Computed values

With HSE06, we obtain for LaGaGe2O7 (P21/c, No. 14) a unit cell volume of 563.2 Å³, a number of atoms in the cell of 44 and a volume per atom of 12.80 Å³. Calculations on PuCo3C (Pm-3m) with LDA yield a unit cell volume (5 atoms) of 56.28 Å³ and a volume per atom of 11.26 Å³. With r2SCAN, we obtain for RhPS (Pmn21, No. 31) a unit cell volume (6 atoms) of 93.24 Å³. Calculations on Sr3BAsO3 (P63/mmc, No. 194) with MACE-MPA-0 (machine-learned potential) yield a unit cell volume of 315.5 Å³ and a number of formula units Z of 2. With r2SCAN, we obtain for TiTa (P3m1, No. 156) a unit cell volume (6 atoms) of 107.2 Å³. Calculations on rutile NbO2 with r2SCAN yield a unit cell volume of 70.56 Å³, a number of atoms in the cell of 6 and a volume per atom of 11.76 Å³. With r2SCAN, we obtain for MgSn2S4 (Fd-3m, No. 227) a unit cell volume (Z = 8) of 1325 Å³. Calculations on CrAu8Zn2 (C2/m, No. 12) with r2SCAN yield a unit cell volume (22 atoms) of 367.4 Å³. With r²SCAN+rVV10, we obtain for CsTlGeOS2 (C2/m, No. 12) a unit cell volume of 658.3 Å³, a number of formula units Z of 4 and a volume per atom of 27.43 Å³. With r²SCAN+rVV10, we obtain for UNbO4Cl2 (P-1, No. 2) a unit cell volume of 307.4 Å³, a number of formula units Z of 2 and a volume per atom of 19.21 Å³. With r²SCAN+rVV10, we obtain for Rb2SnBr2F2 (Pnma, No. 62) a unit cell volume of 790.4 Å³ and a number of formula units Z of 4. With r2SCAN, we obtain for In6P5As (C222, No. 21) a unit cell volume (24 atoms) of 628.7 Å³ and a volume per atom of 26.19 Å³. Calculations on Mg10Sb2Te7 (C2, No. 5) with r²SCAN+rVV10 yield a unit cell volume (Z = 4) of 2469 Å³. Calculations on LaNiCu2 (P-1, No. 2) with r2SCAN yield a unit cell volume of 136.3 Å³ and a number of atoms in the cell of 8. With rMS-RPBEl, we obtain for YCr2Ga2C (P4/mmm, No. 123) a unit cell volume of 89.08 Å³ and a number of formula units Z of 1. With PET-OMat-S (machine-learned potential), we obtain for Zr6CN5 (R32) a unit cell volume (hexagonal axes) of 453.7 Å³, a number of atoms in the cell of 36 and a volume per atom of 12.60 Å³. With r²SCAN+SOC, we obtain for L12 Pt3Sn (Pm-3m, No. 221) a unit cell volume (Z = 1) of 65.14 Å³ and a volume per atom of 16.28 Å³. Calculations on Pb2CrReO6 (Fm-3m, No. 225) with SevenNet-l3i5 (machine-learned potential) yield a unit cell volume (Z = 4) of 508.3 Å³. Calculations on CaZn2 (Fd-3m, No. 227) with MS-PBEl yield a unit cell volume of 479.5 Å³, a number of formula units Z of 8 and a volume per atom of 19.98 Å³. Calculations on YPt3P (P4mm, No. 99) with WC yield a unit cell volume of 86.05 Å³ and a number of formula units Z of 1. Calculations on Mn4NiPd5Cu2 (I4/mmm, No. 139) with r2SCAN yield a unit cell volume of 336.6 Å³ and a number of formula units Z of 2. Calculations on K2PdI4 (P4/mmm) with r²SCAN+rVV10 yield a unit cell volume of 283.6 Å³, a number of formula units Z of 1 and a volume per atom of 40.51 Å³. Calculations on Sr2ZrMnO6 (Fm-3m, No. 225) with PBE+U yield a unit cell volume of 511.6 Å³, a number of atoms in the cell of 40 and a volume per atom of 12.79 Å³. With PBEsol, we obtain for Cs4Cd2SnSi (Amm2) a unit cell volume (16 atoms) of 664.1 Å³.